IrAuS₂ [C2/c, monoclinic] was studied in r2SCAN, where its cell volume per atom equals 18.7 Å³ per atom. Within r2SCAN, Pt₃YCa₂ [Cmmm, orthorhombic] is found to have a Fermi-level DOS including spin-orbit effects of 0.37 per eV per atom and a cohesive energy with SOC of 4.97 eV per atom. InCu₆Ba₂ [P3̄m1, trigonal] (in the Ba₂Ag₆In lattice) was studied in r2SCAN, where its reflectance (589 nm) equals 59.67 %, its index of refraction n for 589 nm light equals 1.950, its absorption index k at 589 nm equals 3.262, its index of refraction n for 193 nm light equals 0.762 and its absorption index k at 193 nm equals 1.289. ordered Ba₀.₇₅Sr₀.₂₅O [Pm3̄m, cubic] was studied in r2SCAN, where its E_f equals -2.78 eV per atom.